Calculated properties

Q: What does r²SCAN give for Yb [Im-3m]?
A: The energy above the ground-state hull is 0.0 meV atom⁻¹, the cohesive energy of the solid is 2.05 eV atom⁻¹, the N(E_F) is 0.96 per eV per atom, the band value of the electronic specific heat coefficient is 2.25 mJ/(mol K²), the theoretical density is 8.52 g/cm3 and the formation energy per atom including spin-orbit coupling is -0.033 eV atom⁻¹.
As measured, Yb (Fm-3m) has a cohesive energy of 155.6 kJ/mol, or 1.613 eV per atom (enthalpy of sublimation at 298 K), a Sommerfeld coefficient of 2.9 mJ/(mol K²) and a density of 6.97 g/cm³.

Task: estimate the r²SCAN result for HfCuAu [P4/mmm].
Answer: energy above the ground-state hull 66 meV atom⁻¹, cohesive energy of the solid 4.93 eV atom⁻¹, N(E_F) 0.31 per eV per atom, band value of the electronic specific heat coefficient 2.22 mJ/(mol K²), theoretical density 14.57 g/cm3 and formation energy per atom including spin-orbit coupling -0.390 eV atom⁻¹

Task: estimate the r²SCAN result for La2PdPt3Al2 [P3m1].
Answer: energy above the ground-state hull 52 meV atom⁻¹, cohesive energy of the solid 5.66 eV atom⁻¹, N(E_F) 0.46 per eV per atom, band value of the electronic specific heat coefficient 8.64 mJ/(mol K²), theoretical density 10.21 g/cm3 and formation energy per atom including spin-orbit coupling -1.112 eV atom⁻¹

Q: What does r²SCAN give for Nd3Ir4Ge13 [Pm-3n] (remark: 4f levels left out)?
A: The energy above the ground-state hull is 77 meV atom⁻¹, the N(E_F) is 0.37 per eV per atom, the band value of the electronic specific heat coefficient is 17.4 mJ/(mol K²), the theoretical density is 9.49 g/cm3 and the formation energy per atom including spin-orbit coupling is -0.499 eV atom⁻¹.

Task: estimate the r²SCAN result for Zr4AlN2 [Cmcm].
Answer: energy above the ground-state hull 53 meV atom⁻¹, cohesive energy of the solid 6.42 eV atom⁻¹, N(E_F) 0.37 per eV per atom, band value of the electronic specific heat coefficient 6.16 mJ/(mol K²) and theoretical density 6.29 g/cm3

Q: What does r²SCAN give for LaCu4Ag [F-43m]?
A: The energy above the ground-state hull is 9 meV atom⁻¹, the cohesive energy of the solid is 3.88 eV atom⁻¹, the N(E_F) is 0.42 per eV per atom, the band value of the electronic specific heat coefficient is 5.94 mJ/(mol K²) and the theoretical density is 8.71 g/cm3.

Task: estimate the r²SCAN result for La3CuAl3Ge2 [P-62m].
Answer: energy above the ground-state hull 66 meV atom⁻¹, cohesive energy of the solid 4.46 eV atom⁻¹, N(E_F) 0.48 per eV per atom, band value of the electronic specific heat coefficient 10.08 mJ/(mol K²) and theoretical density 5.75 g/cm3

Task: estimate the r²SCAN result for Ba2Au6InAl [C2/m].
Answer: energy above the ground-state hull 74 meV atom⁻¹, cohesive energy of the solid 3.66 eV atom⁻¹, N(E_F) 0.36 per eV per atom, band value of the electronic specific heat coefficient 8.5 mJ/(mol K²), theoretical density 10.22 g/cm3 and formation energy per atom including spin-orbit coupling -0.597 eV atom⁻¹

Task: estimate the r²SCAN result for ScNi3B2 [Imma].
Answer: energy above the ground-state hull 0.0 meV atom⁻¹, cohesive energy of the solid 5.62 eV atom⁻¹, N(E_F) 0.55 per eV per atom, band value of the electronic specific heat coefficient 7.80 mJ/(mol K²) and theoretical density 6.62 g/cm3

Q: What does r²SCAN give for LaSc2 [P-3m1]?
A: The energy above the ground-state hull is 77 meV atom⁻¹, the cohesive energy of the solid is 3.92 eV atom⁻¹, the N(E_F) is 0.95 per eV per atom, the band value of the electronic specific heat coefficient is 6.69 mJ/(mol K²) and the theoretical density is 4.42 g/cm3.

Task: estimate the r²SCAN result for La6Pt2Sn [Immm].
Answer: energy above the ground-state hull 85 meV atom⁻¹, cohesive energy of the solid 5.04 eV atom⁻¹, N(E_F) 0.93 per eV per atom, band value of the electronic specific heat coefficient 19.80 mJ/(mol K²), theoretical density 7.84 g/cm3 and formation energy per atom including spin-orbit coupling -0.782 eV atom⁻¹

Task: estimate the r²SCAN result for PtInTe [Pca21].
Answer: energy above the ground-state hull 110 meV atom⁻¹, cohesive energy of the solid 3.89 eV atom⁻¹, N(E_F) 0.58 per eV per atom, band value of the electronic specific heat coefficient 4.14 mJ/(mol K²), theoretical density 10.28 g/cm3 and formation energy per atom including spin-orbit coupling -0.415 eV atom⁻¹

Q: What does r²SCAN give for Zr3VPd12 [P4/mmm]?
A: The energy above the ground-state hull is 3 meV atom⁻¹, the cohesive energy of the solid is 5.14 eV atom⁻¹, the N(E_F) is 0.16 per eV per atom, the band value of the electronic specific heat coefficient is 6.1 mJ/(mol K²) and the theoretical density is 10.6 g/cm3.

Q: What does r²SCAN give for Y4Ru3Ga [P4/mmm]?
A: The energy above the ground-state hull is 46 meV atom⁻¹, the cohesive energy of the solid is 5.18 eV atom⁻¹, the N(E_F) is 0.57 per eV per atom, the band value of the electronic specific heat coefficient is 10.72 mJ/(mol K²) and the theoretical density is 7.44 g/cm3.

Task: estimate the r²SCAN result for CaFeAl11 [C2/m].
Answer: energy above the ground-state hull 39 meV atom⁻¹, cohesive energy of the solid 3.68 eV atom⁻¹, N(E_F) 0.41 per eV per atom, band value of the electronic specific heat coefficient 12.5 mJ/(mol K²) and theoretical density 3.01 g/cm3

Task: estimate the r²SCAN result for La2Zn15In2 [R-3m].
Answer: energy above the ground-state hull 46 meV atom⁻¹, cohesive energy of the solid 2.10 eV atom⁻¹, N(E_F) 0.21 per eV per atom, band value of the electronic specific heat coefficient 9.7 mJ/(mol K²) and theoretical density 7.56 g/cm3

Task: estimate the r2SCAN+rVV10 result for La4GaBiO [Cmcm].
Answer: energy above the ground-state hull 71 meV atom⁻¹, cohesive energy of the solid 5.06 eV atom⁻¹, N(E_F) 0.65 per eV per atom, band value of the electronic specific heat coefficient 10.78 mJ/(mol K²), theoretical density 7.00 g/cm3 and formation energy per atom including spin-orbit coupling -1.430 eV atom⁻¹

Q: What does r²SCAN give for Ca5Mg [P4/mmm]?
A: The energy above the ground-state hull is 11 meV atom⁻¹, the cohesive energy of the solid is 2.04 eV atom⁻¹, the N(E_F) is 1.06 per eV per atom, the band value of the electronic specific heat coefficient is 15.06 mJ/(mol K²) and the theoretical density is 1.58 g/cm3.

Q: What does r2SCAN+rVV10 give for Y5Bi3S [P63/mcm]?
A: The energy above the ground-state hull is 0.0 meV atom⁻¹, the cohesive energy of the solid is 4.90 eV atom⁻¹, the N(E_F) is 0.55 per eV per atom, the band value of the electronic specific heat coefficient is 11.79 mJ/(mol K²), the theoretical density is 7.76 g/cm3 and the formation energy per atom including spin-orbit coupling is -1.273 eV atom⁻¹.

Task: estimate the r²SCAN result for La2Fe4Co13 [R3m].
Answer: energy above the ground-state hull 100 meV atom⁻¹, cohesive energy of the solid 4.64 eV atom⁻¹, N(E_F) 0.79 per eV per atom, band value of the electronic specific heat coefficient 35.5 mJ/(mol K²) and theoretical density 8.19 g/cm3

Q: What does r²SCAN give for Sc2CoAuGa4 [Amm2]?
A: The energy above the ground-state hull is 50 meV atom⁻¹, the cohesive energy of the solid is 4.00 eV atom⁻¹, the N(E_F) is 0.39 per eV per atom, the band value of the electronic specific heat coefficient is 7.36 mJ/(mol K²), the theoretical density is 7.88 g/cm3 and the formation energy per atom including spin-orbit coupling is -0.571 eV atom⁻¹.

Task: estimate the r²SCAN result for LaNi4Ga8 [I4/mmm].
Answer: energy above the ground-state hull 97 meV atom⁻¹, cohesive energy of the solid 3.90 eV atom⁻¹, N(E_F) 0.36 per eV per atom, band value of the electronic specific heat coefficient 10.9 mJ/(mol K²) and theoretical density 8.09 g/cm3

Q: What does r2SCAN+rVV10 give for KSrCu2Cl6 [P-1]?
A: The energy above the ground-state hull is 104 meV atom⁻¹, the cohesive energy of the solid is 3.52 eV atom⁻¹, the N(E_F) is 0.93 per eV per atom, the band value of the electronic specific heat coefficient is 21.9 mJ/(mol K²) and the theoretical density is 2.67 g/cm3.

Task: estimate the r²SCAN result for Sc2AgAu3 [P4mm].
Answer: energy above the ground-state hull 0.0 meV atom⁻¹, cohesive energy of the solid 4.28 eV atom⁻¹, N(E_F) 0.32 per eV per atom, band value of the electronic specific heat coefficient 4.56 mJ/(mol K²), theoretical density 11.89 g/cm3 and formation energy per atom including spin-orbit coupling -0.767 eV atom⁻¹

Task: estimate the r²SCAN result for Rb5Au2I [I4/mcm].
Answer: energy above the ground-state hull 50 meV atom⁻¹, cohesive energy of the solid 2.03 eV atom⁻¹, N(E_F) 0.62 per eV per atom, band value of the electronic specific heat coefficient 11.68 mJ/(mol K²), theoretical density 4.32 g/cm3 and formation energy per atom including spin-orbit coupling -0.533 eV atom⁻¹

Task: estimate the r²SCAN result for ScCrC2 [P63/mmc].
Answer: energy above the ground-state hull 1 meV atom⁻¹, cohesive energy of the solid 6.07 eV atom⁻¹, N(E_F) 0.37 per eV per atom, band value of the electronic specific heat coefficient 3.48 mJ/(mol K²) and theoretical density 4.83 g/cm3

Task: estimate the r²SCAN result for La2Au4ZnSi3 [P-4m2].
Answer: energy above the ground-state hull 0.0 meV atom⁻¹, cohesive energy of the solid 4.40 eV atom⁻¹, N(E_F) 0.36 per eV per atom, band value of the electronic specific heat coefficient 8.5 mJ/(mol K²), theoretical density 10.2 g/cm3 and formation energy per atom including spin-orbit coupling -0.730 eV atom⁻¹

Task: estimate the r²SCAN result for Ni4GaAl [C2/m].
Answer: energy above the ground-state hull 90 meV atom⁻¹, cohesive energy of the solid 4.51 eV atom⁻¹, N(E_F) 0.55 per eV per atom, band value of the electronic specific heat coefficient 7.74 mJ/(mol K²) and theoretical density 8.09 g/cm3

Q: What does r²SCAN give for VCuGa2 [P4/mmm]?
A: The energy above the ground-state hull is 23 meV atom⁻¹, the cohesive energy of the solid is 3.78 eV atom⁻¹, the N(E_F) is 0.20 per eV per atom, the band value of the electronic specific heat coefficient is 1.88 mJ/(mol K²) and the theoretical density is 7.82 g/cm3.

Q: What does r²SCAN give for Pd8GeTe2 [C2/m]?
A: The energy above the ground-state hull is 26 meV atom⁻¹, the cohesive energy of the solid is 4.08 eV atom⁻¹, the N(E_F) is 0.37 per eV per atom, the band value of the electronic specific heat coefficient is 9.6 mJ/(mol K²), the theoretical density is 10.65 g/cm3 and the formation energy per atom including spin-orbit coupling is -0.318 eV atom⁻¹.

Q: What does r²SCAN give for Nd2Co3Ge5 [Ibam]?
A: The energy above the ground-state hull is 5 meV atom⁻¹, the N(E_F) is 0.51 per eV per atom, the band value of the electronic specific heat coefficient is 12.0 mJ/(mol K²), the theoretical density is 8.14 g/cm3 and the M_tot (excl. 4f) is 0.91 μB per formula unit.

Q: What does r²SCAN give for TaFe2Pt9 [P4/mmm]?
A: The energy above the ground-state hull is 0.0 meV atom⁻¹, the cohesive energy of the solid is 6.17 eV atom⁻¹, the N(E_F) is 0.49 per eV per atom, the band value of the electronic specific heat coefficient is 13.9 mJ/(mol K²), the theoretical density is 18.89 g/cm3 and the formation energy per atom including spin-orbit coupling is -0.448 eV atom⁻¹.